## Pt2PdBa (R-3m, rhombohedral)
r2SCAN meta-GGA results
electronic density of states at the Fermi level N(EF): 0.64 per eV per atom

## Fe2MgO4 (Cmcm, orthorhombic)
r2SCAN meta-GGA results
average spin moment per Fe atom including induced moments: 4.8 Bohr magnetons

## Pd3Mg2O8 (C2/m, monoclinic), evaluated at temperature T = 600 K
r2SCAN meta-GGA results
κ-weighted median phonon group velocity for transport along the least conductive direction: 2.4 km s⁻¹
median relaxation time of heat-carrying phonons along the lowest-κ direction: 18 ps

## CuCoSc2 (P4/mmm, tetragonal)
r2SCAN meta-GGA results
cell volume per atom: 16 Å^3/atom

## Cu4Er3Ge4 (Immm, orthorhombic)
r2SCAN meta-GGA results
Cu–Ge nearest-neighbor distance: 2.45 Å
Er–Ge nearest-neighbor distance: 2.90 Å

## GaInMg3O6 (R3m, rhombohedral)
r2SCAN meta-GGA results
Mg root mean square displacement (1D RMSD) at 298 K: 0.075 Å
In root mean square displacement (1D RMSD) at 298 K: 0.068 Å
Ga root mean square displacement (1D RMSD) at 298 K: 0.064 Å
O root mean square displacement (1D RMSD) at 298 K: 0.076 Å

## Ge4SeTe3 (Pm)
r2SCAN meta-GGA results
cell parameter a: 4.378 Å
length of lattice vector b: 8.235 Å
lattice parameter c: 6.029 Å

## Au(100)/monolayer MoTe2 contact
r2SCAN+rVV10 results
energy per unit area to separate the interface into unrelaxed slabs: 0.828 J m-2
interface distance d: 2.773 Å
work function Φ of the contact: 5.183 eV
sheet-induced vacuum level shift: -0.826 eV

## Na2NiCrF7 (Imma)
r2SCAN+U results
elastic constant C44: 44.2 GPa
elastic constant C55: 30.5 GPa
elastic constant C66: 41.9 GPa

## Al3Cu2Ca2 (C2/m, monoclinic)
r2SCAN meta-GGA results
K0: 64 GPa

## elpasolite Cs2NaScF6 (Fm-3m), holes
r2SCAN with spin–orbit coupling results
remark: The holes are so heavy that they may hop rather than move in bands, which the calculation assumes
Seebeck coefficient α for a doping density of 1e+18/cm³ at 300 K: 831 μV/K
Seebeck coefficient α for a doping density of 1e+19/cm³ at 300 K: 633 μV/K
Seebeck coefficient α for a doping density of 1e+20/cm³ at 300 K: 435 μV/K
Seebeck coefficient α for a doping density of 1e+21/cm³ at 300 K: 242 μV/K

## Pb2NbO8Se2Cl (P21, monoclinic), oxygen-on-chlorine antisite
r2SCAN with HSE06 band edges results
remark: further charges may be stable
transition level ε(1-/0) measured from the VBM: 1.43 eV
transition level ε(1-/0) measured down from the CBM: 2.17 eV